1. MgBe5S2Te4 in P3m1, -1.5% [0001] uniaxial strain: PBEsol lowest optical-branch frequency at the BZ center (negative for an imaginary mode) 25.87 1/cm
2. AgPSe3 in C2/m: r2SCAN and r2SCAN+rVV10 static dielectric constant κ 13.3
3. lithium triniobate (LiNb3O8) in C2/c: r2SCAN elastic constant C11 187 GPa, elastic constant C12 69.6 GPa, elastic constant C13 78.1 GPa, elastic constant C22 165 GPa, elastic constant C23 57.8 GPa, elastic constant C33 207 GPa
4. CsTbSiS4 in P212121, at T = 300 K: r2SCAN+rVV10 third-order anharmonic force in classically sampled thermal configurations as a percent of the harmonic force 17, percentage of the inverse lifetime of heat-carrying phonons due to four-phonon collisions 9, tunnelling contribution as a percentage of thermal conductivity 9
5. ZnGa3 in P4/mmm: r2SCAN volume per atom 16.9 Å^3/atom
6. Pd2GaAl2 in P-3m1: r2SCAN electronic DOS at the Fermi energy 0.22 per eV per atom
7. Sn5SSe4 in C2/m, (100) surface, 6.0 Å film: r2SCAN average nearest-neighbor distance 2.694 Å, film thickness (nucleus to nucleus) 4.905 Å, closest atom–atom distance 2.463 Å
8. Ag4Cl2IBr in Ama2: LDA calculated energy gap 0.98 eV
9. ScIrPt2 in P4/mmm: r2SCAN calculated band gap with SOC 0.00 eV
10. Mn3AlC in Pm-3m: r2SCAN ω_p 2.29 eV, root mean square (RMS) electron velocity on the Fermi surface 2.22 ×10⁵ m/s, product of resistivity and mean free path 23.0 ×10⁻¹⁶ Ω m²
11. NaAgHgGeSSe3 in P1, +2% biaxial strain in the (010) plane, other dimensions held: HSE06 lowest optical-branch frequency at the BZ center (negative for an imaginary mode) 28.58 1/cm
12. silver(100)/praseodymium scandate (101) interface, coincidence cell 3: r2SCAN+rVV10 (remark: this method failed a lab check: work of separation) ideal work of separation 1.12 J/m2